Crystal  Symmetry  Theory  Result
MoTa  P21/m  r2SCAN meta-GGA  product of resistivity and electron mean free path along the least favourable axis 12.3 ×10⁻¹⁶ Ω m²
NiNbSrAs2  I-4m2  r2SCAN meta-GGA  product of resistivity and electron mean free path along the least favourable axis 33.8 ×10⁻¹⁶ Ω m²; transport spin polarization Pt 19 %
AgPd4Sb  C2/m  r2SCAN meta-GGA  product of resistivity and electron mean free path along the least favourable axis 17.6 ×10⁻¹⁶ Ω m²
InCuNiSr  R3m  r2SCAN meta-GGA  product of resistivity and electron mean free path along the least favourable axis 30.6 ×10⁻¹⁶ Ω m²
Y3Pd5Ga6  Pmmn  r2SCAN meta-GGA  product of resistivity and electron mean free path along the least favourable axis 48.4 ×10⁻¹⁶ Ω m²
Ga9ZnMg2  P4/mmm  r2SCAN meta-GGA  product of resistivity and electron mean free path along the least favourable axis 9.92 ×10⁻¹⁶ Ω m²
RuMgGe  P4/nmm  r2SCAN meta-GGA  product of resistivity and electron mean free path along the least favourable axis 134 ×10⁻¹⁶ Ω m²
GaZn4Ag3  P4/mmm  r2SCAN meta-GGA  product of resistivity and electron mean free path along the least favourable axis 9.94 ×10⁻¹⁶ Ω m²
Zr2Te3  C2/c  r2SCAN+rVV10  product of resistivity and electron mean free path along the least favourable axis 36.7 ×10⁻¹⁶ Ω m²
ZnNi16Y2  R3m  r2SCAN meta-GGA  product of resistivity and electron mean free path along the least favourable axis 18.1 ×10⁻¹⁶ Ω m²; transport spin polarization Pt 66 %
GaPt2Ca5  I4/mcm  r2SCAN meta-GGA  product of resistivity and electron mean free path along the least favourable axis 59.5 ×10⁻¹⁶ Ω m²
Ag4MgY  C2/m  r2SCAN meta-GGA  product of resistivity and electron mean free path along the least favourable axis 13.9 ×10⁻¹⁶ Ω m²
Ca2Au5Al3  Cmc21  r2SCAN meta-GGA  product of resistivity and electron mean free path along the least favourable axis 38.1 ×10⁻¹⁶ Ω m²
Ni3CoY2  R-3m  r2SCAN meta-GGA  product of resistivity and electron mean free path along the least favourable axis 24.7 ×10⁻¹⁶ Ω m²
InCuCa4  C2/c  r2SCAN meta-GGA  product of resistivity and electron mean free path along the least favourable axis 34.8 ×10⁻¹⁶ Ω m²
La3Al2Sn3  Cmcm  r2SCAN meta-GGA  product of resistivity and electron mean free path along the least favourable axis 96.9 ×10⁻¹⁶ Ω m²; transport spin polarization Pt -37 %
Y2Mg2Zn15  R-3m  r2SCAN meta-GGA  product of resistivity and electron mean free path along the least favourable axis 21.1 ×10⁻¹⁶ Ω m²
HfRh2Ge  Cmcm  r2SCAN meta-GGA  product of resistivity and electron mean free path along the least favourable axis 26.2 ×10⁻¹⁶ Ω m²
Bi3Te4  C2/m  r2SCAN+rVV10  product of resistivity and electron mean free path along the least favourable axis 130 ×10⁻¹⁶ Ω m²
Zr6CO2  P-31m  r2SCAN meta-GGA  product of resistivity and electron mean free path along the least favourable axis 17.4 ×10⁻¹⁶ Ω m²
MoCrCoIr  Pmmm  r2SCAN meta-GGA  product of resistivity and electron mean free path along the least favourable axis 9.98 ×10⁻¹⁶ Ω m²; transport spin polarization Pt -15 %
Ga3Pd4Mg  R3  r2SCAN meta-GGA  product of resistivity and electron mean free path along the least favourable axis 12.7 ×10⁻¹⁶ Ω m²
V5Zn  C2/m  r2SCAN meta-GGA  product of resistivity and electron mean free path along the least favourable axis 18.4 ×10⁻¹⁶ Ω m²
Sr3Cu2In4  C2/m  r2SCAN meta-GGA  product of resistivity and electron mean free path along the least favourable axis 46.7 ×10⁻¹⁶ Ω m²
Co3W2Si  P63/mmc  r2SCAN meta-GGA  product of resistivity and electron mean free path along the least favourable axis 15.8 ×10⁻¹⁶ Ω m²; transport spin polarization Pt 17 %
Cu2RhSc8  C2/m  r2SCAN meta-GGA  product of resistivity and electron mean free path along the least favourable axis 67.6 ×10⁻¹⁶ Ω m²
Pt4Ca3Sr2  P21/c  r2SCAN meta-GGA  product of resistivity and electron mean free path along the least favourable axis 44.1 ×10⁻¹⁶ Ω m²
Hf2Ga  P63/mmc  r2SCAN meta-GGA  product of resistivity and electron mean free path along the least favourable axis 16.0 ×10⁻¹⁶ Ω m²
NbHfGe  I4/mmm  r2SCAN meta-GGA  product of resistivity and electron mean free path along the least favourable axis 16.9 ×10⁻¹⁶ Ω m²
AlRh3La2Si4  P-4m2  r2SCAN meta-GGA  product of resistivity and electron mean free path along the least favourable axis 33.9 ×10⁻¹⁶ Ω m²
Zn8Cu4Mg  I4/m  r2SCAN meta-GGA  product of resistivity and electron mean free path along the least favourable axis 10.1 ×10⁻¹⁶ Ω m²
PtAu2Sn4  C2/m  r2SCAN meta-GGA  product of resistivity and electron mean free path along the least favourable axis 17.0 ×10⁻¹⁶ Ω m²